* InS2Sc (R3m): r2SCAN d_NN(Sc–S) 2.58 angstrom, d_NN(In–S) 3.09 angstrom
* CeGe2Ni2Th (P-3m1): r2SCAN d_NN(Ni–Ge) 2.42 angstrom, d_NN(Ce–Ge) 3.07 angstrom, d_NN(Th–Ni) 3.09 angstrom
* BaGa5Ni2 (Immm): r2SCAN d_NN(Ni–Ga) 2.28 angstrom, d_NN(Ba–Ga) 3.44 angstrom
* CdLi4 (C2/m): r2SCAN shortest Li–Li bond length 2.91 angstrom, d_NN(Li–Cd) 2.96 angstrom
* Au2Ca5In (I4/mcm): r2SCAN shortest Au–Au bond length 2.91 angstrom, d_NN(Ca–Au) 3.08 angstrom, d_NN(Ca–In) 3.39 angstrom
* Cs2RbCrCl6 (Fm-3m): r2SCAN+U+rVV10 d_NN(Cr–Cl) 2.35 angstrom, d_NN(Rb–Cl) 3.03 angstrom, d_NN(Cs–Cl) 3.82 angstrom
* AgBr6PuTl (P-31c): r2SCAN+rVV10 d_NN(Pu–Br) 2.77 angstrom, d_NN(Ag–Br) 2.86 angstrom, d_NN(Tl–Br) 3.21 angstrom
* Ruddlesden–Popper CaLi2O7Ta2 (Pnma): r2SCAN d_NN(Ta–O) 1.86 angstrom, d_NN(Li–O) 1.95 angstrom, d_NN(Ca–O) 2.33 angstrom
* Rb4PaNp3Te8 (R-3m): r2SCAN+rVV10 d_NN(Pa–Te) 3.15 angstrom, d_NN(Np–Te) 3.17 angstrom, d_NN(Rb–Te) 3.61 angstrom
* Co4Si7Ti4 (I4/mmm): r2SCAN d_NN(Co–Si) 2.28 angstrom, shortest Si–Si bond length 2.35 angstrom, d_NN(Ti–Si) 2.58 angstrom
* Mn2NbPt3 (P4/mmm): r2SCAN d_NN(Mn–Pt) 2.71 angstrom, shortest Nb–Nb bond length 2.82 angstrom
* LuBiO3 (R3c): r2SCAN d_NN(Lu–O) 2.17 angstrom, d_NN(Bi–O) 2.24 angstrom
* Mg6PtSn2 (Immm): r2SCAN d_NN(Mg–Pt) 2.67 angstrom, d_NN(Mg–Sn) 2.92 angstrom
* LuMn2Ge2 (I4/mmm): r2SCAN shortest Ge–Ge bond length 2.46 angstrom, d_NN(Mn–Ge) 2.49 angstrom, d_NN(Lu–Ge) 3.07 angstrom
* ytterbium(II) fluoride (P42/mnm): r2SCAN d_NN(Yb–F) 2.29 angstrom
* Ag4Ca2Mg3 (Cmce): r2SCAN d_NN(Mg–Ag) 2.74 angstrom, d_NN(Ca–Ag) 3.13 angstrom